{"formula": "Al₂GaP₃", "sg": "Cc, no. 9", "case": "(010)-oriented surface", "xc": "r2SCAN+rVV10", "surface semilocal electron affinity [eV]": 3.95, "surface semilocal ionisation energy [eV]": 5.80}
{"formula": "Cd₄Te₂SeS", "sg": "I-42m, no. 121", "case": "(110)-oriented surface", "xc": "r2SCAN+rVV10", "surface semilocal electron affinity [eV]": 4.76, "surface semilocal ionisation energy [eV]": 5.69}
{"formula": "BeCd₃Se₄", "sg": "I-42m, no. 121", "case": "(110)-oriented surface", "xc": "r2SCAN+rVV10", "surface semilocal electron affinity [eV]": 4.35, "surface semilocal ionisation energy [eV]": 6.01}
{"formula": "Sn₂P₂S₆", "sg": "R-3, no. 148", "case": "(0001)-oriented surface", "xc": "r2SCAN+rVV10", "surface semilocal electron affinity [eV]": 4.15, "surface semilocal ionisation energy [eV]": 5.81}